Computed values

| crystal | space group | functional | conventional cell volume [Å³] | number of formula units Z |
|---|---|---|---|---|
| nickelic oxide | Pbcn | GGA-PBE | 177.8 | 4 |